YBiOS₂ [P4/nmm, tetragonal] was studied in r2SCAN+rVV10, where its isochoric heat capacity (50 K) equals 34.5 J/(mol K), its isochoric heat capacity (100 K) equals 69.0 J/(mol K), its isochoric heat capacity (200 K) equals 100.0 J/(mol K), its isochoric heat capacity (298 K) equals 111.5 J/(mol K), its isochoric heat capacity (600 K) equals 121.0 J/(mol K) and its isochoric heat capacity (1000 K) equals 123.5 J/(mol K).

BaZn₉Al₄ [I4/mcm, tetragonal] was studied in DFT-r2SCAN, where its energy above hull equals 28 meV/atom, its cohesive energy equals 2.27 eV/atom, its states at Fermi level equals 0.26 per eV per atom, its unenhanced Sommerfeld coefficient equals 8.5 mJ/(mol K²) and its density equals 5.81 g/cm³.

Y3AuZn3 [Imm2] was studied in DFT-r2SCAN, where its energy above hull equals 63 meV/atom, its cohesive energy equals 3.40 eV/atom, its states at Fermi level equals 0.72 per eV per atom, its unenhanced Sommerfeld coefficient equals 11.90 mJ/(mol K²), its density equals 7.00 g/cm³ and its formation energy with spin-orbit coupling equals -0.529 eV/atom.

Within DFT-r2SCAN, Li4IrAgSn2 [P-4m2] is found to have an energy above hull of 8 meV/atom, a cohesive energy of 3.25 eV/atom, a states at Fermi level of 0.35 per eV per atom, an unenhanced Sommerfeld coefficient of 6.48 mJ/(mol K²), a density of 7.18 g/cm³ and a formation energy with spin-orbit coupling of -0.390 eV/atom.

Gd₂Hf₂O₇ [C2/m, monoclinic] was studied in DFT-r2SCAN, where its vibrational entropy (50 K) equals 25 J/(mol K), its vibrational entropy (100 K) equals 79 J/(mol K), its vibrational entropy (200 K) equals 180 J/(mol K), its vibrational entropy (298 K) equals 261 J/(mol K), its vibrational entropy (600 K) equals 429 J/(mol K) and its vibrational entropy (1000 K) equals 563 J/(mol K).

Within PBEsol+DMFT, MoNi₃ [P6₃/mmc, hexagonal] is found to have an electronic heat capacity coefficient γ of 12.688 mJ/(mol K²).

amorphous silicon calcium zirconium oxide (Ca/(Si+Ca+Zr) = 0.29, Zr/(Si+Ca+Zr) = 0.09) was studied in r2SCAN+rVV10 (remark: a learned potential made the glass), where its vibrational entropy at 300 K equals 1.97 k_B per atom and its zero-point energy equals 90.2 meV/atom.

MoPt₂ [Cmcm, orthorhombic] was studied in DFT-r2SCAN, where its energy above hull equals 28 meV/atom, its cohesive energy equals 6.02 eV/atom, its states at Fermi level equals 0.69 per eV per atom, its unenhanced Sommerfeld coefficient equals 4.89 mJ/(mol K²), its density equals 17.79 g/cm³ and its formation energy with spin-orbit coupling equals -0.344 eV/atom.

Within DFT-r2SCAN, SmCo₁₂B₆ [R3̄m, rhombohedral] is found to have an energy above hull of 8 meV/atom, a states at Fermi level of 0.56 per eV per atom, an unenhanced Sommerfeld coefficient of 25.1 mJ/(mol K²), a density of 8.20 g/cm³ and a net moment without 4f moments of 9.58 μB per formula unit.

Within PBEsol+DMFT, Co₃Cu₄Ni [Pm, monoclinic] is found to have an electronic heat capacity coefficient γ of 128.88 mJ/(mol K²).

Within DFT-r2SCAN, Ti2W7 [P-3m1] is found to have an energy above hull of 16 meV/atom, a cohesive energy of 7.30 eV/atom, a states at Fermi level of 0.71 per eV per atom, an unenhanced Sommerfeld coefficient of 14.94 mJ/(mol K²), a density of 16.15 g/cm³ and a formation energy with spin-orbit coupling of -0.054 eV/atom.

NiPdZnAl [P4mm, tetragonal] was studied in DFT-r2SCAN, where its energy above hull equals 35 meV/atom, its cohesive energy equals 4.06 eV/atom, its states at Fermi level equals 0.41 per eV per atom, its unenhanced Sommerfeld coefficient equals 3.84 mJ/(mol K²) and its density equals 8.31 g/cm³.

Within DFT-r2SCAN, SrPdAs [I4₁md, tetragonal] is found to have an energy above hull of 0.0 meV/atom, a cohesive energy of 4.00 eV/atom, a states at Fermi level of 0.39 per eV per atom, an unenhanced Sommerfeld coefficient of 2.76 mJ/(mol K²) and a density of 6.36 g/cm³.

Within DFT-r2SCAN, La₄AuAl₁₂ [Im3̄m, cubic] is found to have an energy above hull of 93 meV/atom, a cohesive energy of 4.12 eV/atom, a states at Fermi level of 0.39 per eV per atom, an unenhanced Sommerfeld coefficient of 15.8 mJ/(mol K²), a density of 4.97 g/cm³ and a formation energy with spin-orbit coupling of -0.463 eV/atom.

In₄I₄Br [C2/m, monoclinic] was studied in r2SCAN+rVV10, where its energy above hull equals 108 meV/atom, its cohesive energy equals 2.48 eV/atom, its states at Fermi level equals 0.48 per eV per atom, its unenhanced Sommerfeld coefficient equals 10.08 mJ/(mol K²), its density equals 5.00 g/cm³ and its formation energy with spin-orbit coupling equals -0.482 eV/atom.

Within DFT-r2SCAN, HfTcSn [I4/mmm, tetragonal] is found to have an energy above hull of 0.0 meV/atom, a cohesive energy of 5.70 eV/atom, a states at Fermi level of 0.36 per eV per atom, an unenhanced Sommerfeld coefficient of 2.55 mJ/(mol K²), a density of 10.63 g/cm³ and a formation energy with spin-orbit coupling of -0.408 eV/atom.